At the HSE06 level, zirconium tribromide (ZrBr$_3$) [P6$_3$/mcm] shows a computed band gap of 0.87 eV.
According to r²SCAN, LiNpS2 [I41/amd] has a computed band gap of 0.25 eV.
At the HSE06 level, Fe$_4$NiLa$_5$O$_{15}$ [C2/m] shows a computed band gap of 0.05 eV.
According to r²SCAN, ZnCd$_2$Mg$_2$S$_5$ [Cm] has a computed band gap of 2.59 eV.
According to GW (G0W0 from r2SCAN), Au$_2$Sr$_4$BaO$_8$ [I4/mmm] has a computed band gap of 3.35 eV.
At the r²SCAN level, Sc2Ta4Al7 [R-3m] shows a computed band gap of 0.00 eV.
According to rVV10, C$_5$OsSe$_5$ [C2/c] (on the lattice of C5FeSe5) has a computed band gap of 0.82 eV.
At the r2SCAN+rVV10 level, HfBa$_2$Te$_4$ [P2$_1$/m] shows a computed band gap of 1.73 eV.